Q: What does DFT (r2SCAN) give for Mg2Hf2Pt4SbAs3 (C2) (-2.4% biaxial strain in the (001) plane, other dimensions held)?
A: The average nearest-neighbor distance ⟨d_NN⟩ is 2.607 angstrom, the minimum first-shell distance around Mg is 2.595 angstrom and the first-shell Mg bond distance (max.) is 3.066 angstrom.

Task: estimate the rVV10 result for TiTaRe2Mo4 (R-3m).
Answer: near-Fermi-level density of states (DOS, window half-width ≈ 0.2 eV) 0.442 states/eV per atom

Task: estimate the DFT-PBEsol result for CdCN2 (I-42d).
Answer: hole effective mass (harmonic mean over directions) 1.724 mₑ, G_H 11.94 GPa, modulus of elasticity (Hill average) 33.25 GPa, second-order elastic constant C11 50.59 GPa and second-order elastic constant C12 37.65 GPa

Task: estimate the DFT (r2SCAN) result for Ta3W3B4 (Amm2).
Answer: NN B–B separation 1.91 angstrom, shortest W–B bond length 2.40 angstrom and shortest Ta–B bond length 2.42 angstrom

Task: estimate the DFT (r2SCAN) result for CuZr4Se8 (F-43m).
Answer: Cu 3d PDOS at E_F (states/eV/Cu atom) 0.041, Zr 4d PDOS at E_F (states/eV/Zr atom) 0.79 and Se 4p PDOS at E_F (states/eV/Se atom) 0.077

Q: What does r2SCAN+SOC give for Ni5Pd2 (Ibam)?
A: The Pd orbital moment for magnetization along the c axis is 0.024 μB.

Task: estimate the DFT (r2SCAN) result for the (C(Al)–Ge(Al)) defect complex in alpha-alumina.
Answer: E_b (C(Al)• + Ge(Al)• ⇌ (C(Al)-Ge(Al))••, isolated defects minus complex) 0.48 eV, E_b (C(Al)× + Ge(Al)• ⇌ (C(Al)-Ge(Al))•, isolated defects minus complex) 0.80 eV and E_b (C(Al)′ + Ge(Al)• ⇌ (C(Al)-Ge(Al))×, isolated defects minus complex) 1.10 eV

Q: What does r2SCAN+rVV10 give for Sr2BiAlSe5 (Cmc21) (at 600 K)?
A: The phonon frequency below which 50% of the heat is carried is 34 cm⁻¹ and the phonon frequency below which 90% of the heat is carried is 131 cm⁻¹.